Simulation summary

| formula | symmetry | case | theory | remark | result |
|---|---|---|---|---|---|
| YSc3Al4Ge4 | Cm | - | rev-vdW-DF2 | - | density of states N(E) averaged over approximately E_F ± 0.4 eV 0.342 states/eV per atom |
| IrGaO4 | I4_1md, #109 | - | DFT (PBEsol) | - | density of states N(E) averaged over approximately E_F ± 0.4 eV 0.387 states/eV per atom |
| Nb3Au2 | I4/mmm, #139 | Sn_Au defect, 1 in every 10 substituted | DFT (PBEsol) | - | density of states N(E) averaged over approximately E_F ± 0.4 eV 0.600 states/eV per atom |
| Ta3Mo2Rh | P4/mmm, #123 | - | BEEF-vdW | - | density of states N(E) averaged over approximately E_F ± 0.4 eV 0.674 states/eV per atom |
| La2Y2GePTe2 | Cmmm | 3 + 3 superlattice | DFT (PBEsol) | - | density of states N(E) averaged over approximately E_F ± 0.4 eV 0.353 states/eV per atom |
| ordered Si1.5Sn0.5C | P3m1, #156 | under biaxial strain of +0.75% in the (0001) plane | r2SCAN+D3(BJ)-ATM+SOC | - | density of states N(E) averaged over approximately E_F ± 0.4 eV 0.101 states/eV per atom; elastic strain energy 1.607 meV/atom; mean biaxial stress (tension positive) 2.189 GPa |
| ordered Ba0.25Ca0.75Al2 | P3m1, #156 | - | DFT (PBEsol) | - | density of states N(E) averaged over approximately E_F ± 0.4 eV 0.479 states/eV per atom; arithmetic mean of the Voigt and Reuss shear moduli 38.49 GPa; Young's modulus (Voigt–Reuss–Hill average) 93.34 GPa; C11 113.0 GPa; C12 27.47 GPa; C13 28.22 GPa |
| In5Sn3 | P4/mmm, #123 | Pb_Sn defect (site 1 of 2), 16.7% Pb-doped | HISS | - | density of states N(E) averaged over approximately E_F ± 0.4 eV 0.425 states/eV per atom |
| Zr4Co7Ge6 | Im-3m, #229 | Sb_Ge defect, 1 in every 12 substituted | MS0 | - | density of states N(E) averaged over approximately E_F ± 0.4 eV 0.591 states/eV per atom |
| Ca4Au5Si3 | Cm, #8 | neutral Vac_Ca defect (next to 7 Au, 4 Ca and 5 Si), supercell size: 36 atoms | optB88-vdW | doubtful: the average over energy may be far from the value at the Fermi level itself, and can even change the other way | density of states N(E) averaged over approximately E_F ± 0.4 eV 0.364 states/eV per atom |
| Co4Al5Si | P-1, #2 | Ga_Co defect (12-fold site), 1 in every 12 substituted | hybrid DFT (HSE06) | - | density of states N(E) averaged over approximately E_F ± 0.4 eV 0.340 states/eV per atom |
| Hf4ZnGa | P4/mcc, #124 | Tl_Ga defect, 1 in every 4 substituted | hybrid DFT (HSE06) | - | density of states N(E) averaged over approximately E_F ± 0.4 eV 0.734 states/eV per atom |
| Mg11YCu | C2/m, #12 | neutral Cu_Mg defect (next to 1 Cu, 12 Mg and 1 Y), supercell size: 52 atoms | HISS | - | density of states N(E) averaged over approximately E_F ± 0.4 eV 0.409 states/eV per atom |
| W2Mo2P5As3 | Cm | - | DFT (r2SCAN) | - | density of states N(E) averaged over approximately E_F ± 0.4 eV 0.193 states/eV per atom |
| ordered TaReS0.5Te3.5 | P3m1, #156 | - | r2SCAN+rVV10 | - | density of states N(E) averaged over approximately E_F ± 0.4 eV 0.487 states/eV per atom; near-E_F spin polarization 13.93 %; max. atomic spin moment m_s 0.805 μB |
| full-Heusler NbNi2Sn | - | neutral Sn_Nb defect, supercell size: 32 atoms | r2SCAN+rVV10 | doubtful | density of states N(E) averaged over approximately E_F ± 0.4 eV 0.543 states/eV per atom |